Within r²SCAN, Mg2Ag3In (P-3m1) is found to have a formation energy from the elements of -0.2 eV atom⁻¹. Mo₃Ru₄Zn (R3̄m) was studied in HSE, where its formation energy from the elements equals 0.1 eV atom⁻¹. In₂B₄P₃Sb₃ (P3m1) was studied in DFT-LDA (remark: doubtful: it includes the strain energy of another functional's geometry), where its formation energy from the elements equals 0.2 eV atom⁻¹. Within r²SCAN, CaIn₂O₄ (Fd3̄m) is found to have a formation energy from the elements of -2.3 eV atom⁻¹. Pd₇Al (Fm3̄m) was studied in GGA-PBEsol, where its formation energy from the elements equals -0.3 eV atom⁻¹. Within r²SCAN, D03 LaMg₃ is found to have a formation energy from the elements of -0.2 eV atom⁻¹. As measured, it has a formation enthalpy of -12.9 kcal/mol (298 K). Within r²SCAN, Ti₉Ga₂Al (P4/mmm) is found to have a formation energy from the elements of -0.3 eV atom⁻¹. LiVF6 (C2/m) was studied in r²SCAN, where its formation energy from the elements equals -3.0 eV atom⁻¹. Within SCAN+rVV10, FePt₂Ni (P2/m) is found to have a formation energy from the elements of -0.3 eV atom⁻¹. Cr₅O₁₂ (R3̄) was studied in r²SCAN+U, where its formation energy from the elements equals -1.8 eV atom⁻¹. In experiments on Cr5O12 (Pbcn), the formation enthalpy is -2888.9 kJ/mol, or -1.7613 eV/atom (298 K). Within r²SCAN+rVV10, C₁₆H₂₂Br₆F₂N₂Sn (P1̄) is found to have a formation energy from the elements of -0.3 eV atom⁻¹. Within r²SCAN, PaPuO₄ (R3̄m) is found to have a formation energy from the elements of -3.9 eV atom⁻¹. Within GGA-PBEsol, Ir₄Co₃Ni₃ (Pmmn) ((2,2) superlattice) is found to have a formation energy from the elements of 0.1 eV atom⁻¹. Sm₂(CN₂)₃ (C2/m) was studied in r²SCAN, where its formation energy from the elements equals -0.9 eV atom⁻¹. Within GGA-PBE, LaCuOS (P4/nmm) is found to have a formation energy from the elements of -2.0 eV atom⁻¹. LaNiP2 (I-4m2) was studied in r²SCAN, where its formation energy from the elements equals -1.1 eV atom⁻¹. Na2CeCrSe4 (P2/m) was studied in r²SCAN, where its formation energy from the elements equals -1.5 eV atom⁻¹. Within SevenNet-0 (machine-learned potential), ordered In₀.₅Al₀.₅Se (C2/m) is found to have a formation energy from the elements of -0.7 eV atom⁻¹. Sr₃AlGe₃ (C2/m) was studied in r²SCAN, where its formation energy from the elements equals -0.6 eV atom⁻¹. Within r²SCAN, GaZrN₂ (P4/mmm) is found to have a formation energy from the elements of -0.9 eV atom⁻¹. NiRhAs (Pnma) was studied in r²SCAN, where its formation energy from the elements equals -0.4 eV atom⁻¹. GdV (C2/c) was studied in r²SCAN, where its formation energy from the elements equals 0.0 eV atom⁻¹. AgP₃O₈ (C2/m) was studied in MACE-MPA-0 (machine-learned potential), where its formation energy from the elements equals -1.9 eV atom⁻¹. Within r²SCAN, sillimanite (Al₂SiO₅) is found to have a formation energy from the elements of -3.2 eV atom⁻¹. As measured, it has a formation enthalpy of -2586.1 kJ/mol (sillimanite, 298.15 K).